First-principles data

| Crystal | Symmetry | System | Functional | Remark | Computed bandgap energy [eV] | lab value |
|---|---|---|---|---|---|---|
| ordered Ge0.4Si0.6 | Imma, orthorhombic | - | r²SCAN0 | - | 1.75 | - |
| TaNbPt2S6Se2 | Cm, monoclinic | -4.5% biaxial strain in the (001) plane | PBEsol+DMFT | - | 0.00 | - |
| U2AmO6 | P2, monoclinic | - | HSE | - | 1.18 | - |
| TbTmS4 | Cm, monoclinic | - | HSE | 4f levels left out | 2.82 | - |
| Fr2InBr5 | I4mm | - | r²SCAN+rVV10 | - | 2.96 | - |
| La2ScInO | P4/mmm, tetragonal | - | HSE | - | 0.00 | - |
| Sr4Ta2O9 | P-3c1 | - | DD-r²SCANH with spin-orbit coupling | - | 7.09 | Sr4Ta2O9 (cubic): band gap = 4.81 eV (powder) |
| YNbO4 | P2/c | at 5 GPa | CAM-B3LYP | - | 8.23 | YNbO4 (C2/c) at ambient pressure: optical gap = 4.3 eV (luminescence excitation spectrum) |
| Sr4PI5 | C2/m | - | HSE | - | 2.82 | - |
| rhombohedral indium monoselenide | - | at 6 GPa | HSE06+D3(BJ) | - | 1.43 | InSe (rhombohedral, R3m) at ambient pressure: band gap = 1.32 eV (indirect) |
| SrGa4O7 | C2/c | - | HSE | - | 4.37 | - |
| moissanite-6H (silicon carbide) | - | +0.75% shear strain between [1-100] and [11-20] | HSE | - | 2.88 | unstrained SiC (6H, P63mc): band gap = 3.0 eV (indirect) |
| Sr2AgFe2N3 | C2/c, monoclinic | - | HSE | - | 1.32 | - |
| SrLaO2At | P21/m | - | HSE | - | 4.07 | - |
| Ag2MgGeTe4 | Pc, monoclinic | - | HSE | - | 1.27 | - |
| SrLaCuAlO5 | Pbcm, orthorhombic | - | r²SCAN | - | 0.61 | - |
| zinc-blende GaAs | F-43m | - | HSE | - | 1.36 | band gap = 1.42 eV (cubic, direct) |
| Ag3Au6In | P21/m | - | HSE | - | 0.00 | - |
| La8Te4SeS3 | R-3m, rhombohedral | - | HSE | - | 0.00 | - |
| Rb2NaInF6 | I4/m, tetragonal | +2.4% biaxial strain in the (110) plane | HISS+SOC | - | 8.76 | - |
| Rb2K2BeAs2 | R-3m, rhombohedral | - | PBE0 | - | 2.00 | - |
| AgC3ON3 | Pbca | - | HSE | - | 3.00 | - |
| Li4YZnP3 | R3m, rhombohedral | - | TASK | - | 1.30 | - |
| FeIr3 | Pm-3m, cubic | on the lattice of UIr3 | HISS | - | 0.00 | - |
| SrHgCdF6 | P-31c, trigonal | - | r²SCAN | - | 3.40 | - |
| C26H26S2 | P-1, triclinic | at 2 GPa | SCC-DFTB+LJ (tight binding) | - | 2.70 | - |
| ZrTaSnTe6 | P3m1 | - | DFT-LDA | - | 0.00 | - |
| TlCuMnSe2 | I-4m2 | - | HSE | - | 1.87 | - |
| Li4MnCr3(PO4)4 | Pm, monoclinic | - | HSE | - | 3.49 | - |
| MnPt3 | Pm-3m, cubic | on the lattice of MnFe3 | r²SCAN | - | 0.00 | - |
| FeV15Si8O56 | R3, rhombohedral | - | HSE | - | 2.13 | - |
| Cs2La2Te3S | P3m1, trigonal | - | HSE | - | 2.13 | - |